Task: estimate the rVV10 result for S<sub>7</sub>SeSn<sub>4</sub> (P3m1).
Answer: conventional cell volume (12 atoms) 288.5 Å³ and volume per atom 24.04 Å³

Task: estimate the rev-vdW-DF2 result for PtTe<sub>2</sub> (platinum ditelluride) (P-3m1).
Answer: conventional cell volume 75.33 Å³ and number of formula units Z 1

Task: estimate the r2SCAN meta-GGA result for C<sub>2</sub>HfN<sub>2</sub>NbSc<sub>2</sub> (Cmmm).
Answer: conventional cell volume 185.1 Å³ and number of formula units Z 2

Q: What does r2SCAN meta-GGA give for WMo5 (C2/m)?
A: The conventional cell volume is 188.2 Å³ and the number of formula units Z is 2.

Task: estimate the HSE06 hybrid DFT result for Cu<sub>7</sub>In<sub>6</sub>LaO<sub>14</sub> (R-3).
Answer: conventional cell volume (hexagonal axes) 1200 Å³, number of formula units Z 3 and volume per atom 14.28 Å³

Task: estimate the DFT (PBEsol) result for CdHgS<sub>4</sub>Sn<sub>2</sub> (P3m1).
Answer: conventional cell volume 205.1 Å³, number of atoms in the cell 8 and volume per atom 25.64 Å³

Task: estimate the r2SCAN meta-GGA result for Cu<sub>2</sub>PdPt<sub>8</sub> (C2/m).
Answer: conventional cell volume (22 atoms) 321.7 Å³

Q: What does PET-OMat-S (machine-learned potential) give for AgBPt<sub>3</sub> (P6/mmm)?
A: The conventional cell volume (Z = 2) is 149.1 Å³.

Task: estimate the DFT (PBEsol) result for rock-salt rubidium fluoride (Fm-3m).
Answer: conventional cell volume 176.5 Å³, number of atoms in the cell 8 and volume per atom 22.06 Å³

Q: What does vdW-DF2 give for Al<sub>2</sub>RhS<sub>6</sub>Sc (R-3)?
A: The conventional cell volume (hexagonal axes, 30 atoms) is 601.4 Å³.

Q: What does DFT (PBEsol) give for Sr2HfZrN4 (C2/m)?
A: The conventional cell volume is 226.0 Å³ and the number of atoms in the cell is 16.

Task: estimate the vdW-DF2 result for EuF<sub>3</sub> (europium trifluoride) (Pnma).
Answer: conventional cell volume 219.7 Å³, number of formula units Z 4 and volume per atom 13.73 Å³

Task: estimate the r²SCAN+rVV10 result for Zr6FeCo5 (Cmmm).
Answer: conventional cell volume (24 atoms) 391.6 Å³ and volume per atom 16.32 Å³

Task: estimate the MACE-MPA-0 (machine-learned potential) result for Al<sub>2</sub>CuNi (P4/mmm).
Answer: conventional cell volume 49.91 Å³ and number of atoms in the cell 4

Q: What does PET-OMat-S (machine-learned potential) give for Cd<sub>2</sub>Se<sub>2</sub>TeZn (Immm)?
A: The conventional cell volume is 286.7 Å³ and the number of atoms in the cell is 12.

Task: estimate the r²SCAN-L result for BrCsI<sub>2</sub>Pb (Pnma).
Answer: conventional cell volume (Z = 4) 914.6 Å³

Q: What does SCAN give for Cu<sub>2</sub>Sn (Fm-3m)?
A: The conventional cell volume (Z = 4) is 212.6 Å³.

Task: estimate the HSE06 hybrid DFT result for SeSr<sub>6</sub>Te<sub>5</sub> (C2/m).
Answer: conventional cell volume 872.8 Å³ and number of atoms in the cell 24

Q: What does HSE06 hybrid DFT give for CMoNRuW<sub>2</sub> (Imm2)?
A: The conventional cell volume (Z = 2) is 142.8 Å³.

Task: estimate the r2SCAN meta-GGA result for CuAg (P4/nmm).
Answer: conventional cell volume 172.7 Å³ and number of atoms in the cell 12

Task: estimate the PET-OMAD-S (machine-learned potential) result for BaBeSi (Pnma).
Answer: conventional cell volume 295.0 Å³ and number of formula units Z 4

Q: What does r2SCAN meta-GGA give for zinc-blende InP (F-43m)?
A: The conventional cell volume (Z = 4) is 206.1 Å³.

Q: What does DFT (PBE) give for Li<sub>5</sub>MnO<sub>3</sub> (P2<sub>1</sub>/m)?
A: The conventional cell volume is 167.2 Å³ and the number of atoms in the cell is 18.

Task: estimate the DFT-LDA result for K3NaCrCl6 (R-3m).
Answer: conventional cell volume (hexagonal axes, 33 atoms) 866.4 Å³

Q: What does DFT (PBEsol) give for Br<sub>3</sub>CsV (P6<sub>3</sub>/mmc) (remark: not the ground state)?
A: The conventional cell volume is 307.3 Å³ and the number of formula units Z is 2.

Q: What does Stillinger-Weber (force field) give for cubic cadmium selenide (F-43m)?
A: The conventional cell volume (Z = 4) is 221.4 Å³.

Task: estimate the r2SCAN meta-GGA result for Al<sub>2</sub>N<sub>2</sub>O<sub>3</sub>SiSr (P2<sub>1</sub>2<sub>1</sub>2<sub>1</sub>).
Answer: conventional cell volume 450.0 Å³ and number of formula units Z 4

Task: estimate the r²SCAN+rVV10 result for Sr4RhI3 (P2/c).
Answer: conventional cell volume 601.8 Å³ and number of atoms in the cell 16

Task: estimate the MACE-MPA-0 (machine-learned potential) result for U2Co3Si (P63/mmc).
Answer: conventional cell volume (12 atoms) 166.9 Å³

Task: estimate the MACE-MPA-0 (machine-learned potential) result for O3-LCO.
Answer: conventional cell volume (hexagonal axes) 102.0 Å³ and number of formula units Z 3

Task: estimate the rSCAN result for LiF (Fm-3m).
Answer: conventional cell volume (8 atoms) 62.28 Å³

Task: estimate the r²SCAN+D3(BJ) result for Nb5S2 (I4/mmm).
Answer: conventional cell volume (Z = 2) 236.0 Å³ and volume per atom 16.86 Å³